crystal  symmetry  method  remark  result
intermetallic CoMo  Pm-3m  EAM (force field)  not the ground state  unit cell volume (Z = 1) 27.40 Å³
Ca3SiBr  P3m1  r²SCAN  -  unit-cell volume (5 atoms) 159.4 Å³
intermetallic CoPt6Ni5  Cmmm  EAM (force field)  -  cell volume V 303.7 Å³; number of atoms in the cell 24; volume per atom 12.65 Å³
titanium germanide (Ti2Ge)  P6_3/mmc  r2SCAN+rVV10  -  volume of the conventional unit cell 92.94 Å³; number of atoms in the cell 6
Fe6AlGaSi4  I4/mmm  GGA-PBEsol  -  unit cell volume 253.9 Å³; number of formula units Z 2
intermetallic YMgIr  P-62m  r²SCAN  -  volume of the conventional unit cell 184.0 Å³; number of atoms in the cell 9
RbK(BH4)2  R-3m  r²SCAN  -  volume of the unit cell (hexagonal axes) 462.6 Å³; number of atoms in the cell 36; volume per atom 12.85 Å³
Ga2AlAs2P  P3m1  PET-OMAD-S (machine-learned potential)  -  volume of the unit cell (12 atoms) 262.8 Å³
Sn2CGe  P-4m2  DFT-LDA  -  volume of the unit cell (8 atoms) 164.5 Å³; volume per atom 20.56 Å³
SiO2  I4_1/amd  rigid-ion Morse (force field)  doubtful: it relaxed to a cell whose proportions differ from the given one's by over 8%  cell volume V (12 atoms) 107.6 Å³
GeSb  Fm-3m  PET-OMat-S (machine-learned potential)  -  unit cell volume 198.1 Å³; number of atoms in the cell 8; volume per atom 24.76 Å³
intermetallic TaMo6  Fmmm  EAM (force field)  -  volume of the unit cell (Z = 4) 445.3 Å³
indium gallium sulfide (InGaS2)  P-3m1  r2SCAN+rVV10  -  unit cell volume 191.3 Å³; number of formula units Z 2
TiNi4Si  Pmn21  r²SCAN  -  unit-cell volume (Z = 2) 134.8 Å³; volume per atom 11.23 Å³
scandium bismuth selenide (Sc5Bi4Se)  I4/mmm  r2SCAN+rVV10  -  volume of the conventional unit cell 510.0 Å³; number of atoms in the cell 20
Mo8B3  P4  r²SCAN  -  cell volume V (11 atoms) 143.4 Å³